Task: estimate the hybrid DFT (HSE06) result for CoPd5HfGe4 (Amm2).
Answer: cell volume V (Z = 2) 336.0 Å³